TaSe₂ (tantalum(IV) selenide) (space group R3̄m, rhombohedral), +1.6% isotropic strain within the (0001) plane
functional: r2SCAN+D3(BJ)
strain normal to the (0001) plane: -0.643 %